We ran r2SCAN meta-GGA on CaCu5-type Pt5Nd and found that its rms vibrational amplitude of neodymium along a single axis at T = 0 K is 0.041 Å and its rms vibrational amplitude of platinum along a single axis at T = 0 K is 0.031 Å.

We ran r²SCAN+rVV10 on CaLa2Se4 (I-42d) (at 300 K) and found that its phonon thermal conductivity (κ_ph) is 1.5 W m⁻¹ K⁻¹, its phonon thermal conductivity of the isotopically pure crystal is 1.5 W m⁻¹ K⁻¹, its lattice thermal conductivity at a grain size of 100 nm is 1.3 W m⁻¹ K⁻¹, its thermal diffusivity due to phonons is 0.98 mm²/s, its isochoric heat capacity per unit volume is 1.53 MJ/(m³ K) and its heat-capacity-weighted phonon–phonon linewidth in per cent of frequency is 1.7.

We ran r2SCAN meta-GGA on Pt2Ta (P-3m1) and found that its ρ_calc is 19.48 g/cm³, its cohesion energy is 6.62 eV atom⁻¹ and its DOS at E_F is 0.884 per eV per atom.

When Fe4CoLa2Sr3O15 (R-3m) is calculated with r²SCAN+U, the shear modulus of elasticity is 98.7 GPa, the modulus of elasticity in tension is 249 GPa, the Poisson's ratio is 0.26, the ρ_calc is 6.11 g/cm³, the K is 174 GPa and the A^U is 0.06.

We ran phonons at Γ and the response to a field (r²SCAN) on ZnSb2 (P4_12_12) (temperature: 600, bands: hse06, carriers: electrons, doping: 19) and found that its low-frequency dielectric constant used as input to AMSET is 13.6 and its polar phonon effective energy ħω_eff is 20 meV.

We ran HSE06 hybrid DFT on Ga2In2Mg4SrBa (Amm2) and found that its lowest zone-center optical phonon frequency (negative if imaginary) is 63.79 1/cm.

When RbKPuBr6 (P-31c) is calculated with r²SCAN+rVV10, the magnetic moment per atom is 0.44 μB per atom.

When the amorphous SiO2–La3Ni interface is calculated with r2SCAN meta-GGA (remark: a learned potential made the glass), the Φ_m,eff is 3.112 eV and the separated-electrode WF is 2.632 eV.

When Ru2YGeC (Cmcm) is calculated with GGA-PBEsol, the ΔH_f is -0.51 eV atom⁻¹.

When AgAlTe2 (I-42d) (-1.6% biaxial strain in the (110) plane) is calculated with r2SCAN meta-GGA, the relative change in the (110) interplanar spacing is 1.512 %.

We ran r²SCAN+rVV10 on CaSrBa2Sb2O (Immm) and found that its a-axis hole mass m_h,a is 0.11 m0, its b-axis hole effective mass is 0.49 m0 and its hole eff. mass (c direction) is 3.1 m0.

When VSe (P6_3/mmc) (+2% [0001] uniaxial strain) is calculated with HSE06 hybrid DFT (remark: not the ground state; without LO-TO splitting), the maximum zone-center phonon frequency (no LO-TO splitting) is 255 1/cm.

We ran r2SCAN meta-GGA on cobalt-boron-phosphorus metallic glass (81 at.% Co, 9 at.% B and 10 at.% P) (remark: a learned potential made the glass) and found that its volumetric mass density is 8.260 g/cm³, its mean coordination number is 12.2, its average bond length is 2.448 Å and its energy of formation from the elements is -0.0113 eV atom⁻¹.

We ran r2SCAN meta-GGA on Ga2Cu9Y (I4_1/amd) and found that its ΔH_f is -0.17 eV atom⁻¹.

When MnLiBO3 (P-6) (at T = 300 K) is calculated with r²SCAN+U, the median v_g of heat-carrying phonons along the κ_max direction is 3.6 km s⁻¹ and the median phonon scattering time for heat-carrying modes in the direction of best heat conduction is 5.6 ps.

We ran r2SCAN meta-GGA on Cr2MnLi3S6 (C2/m) and found that its V/N is 16.1 Å³/atom.